Simulation summary

At the Eliashberg theory (on r2SCAN's linear response, with PBEsol's spin-orbit correction) level, BaPtSi3 (space group I4mm) shows a coherence length without defects in r2SCAN, with any correction for spin-orbit coupling of 292 nm, a product of λ and the phonons' mean square energy in r2SCAN, with any correction for spin-orbit coupling of 356 meV² and a logarithmic mean energy of the phonons that couple in r2SCAN, with any correction for spin-orbit coupling of 21.4 meV.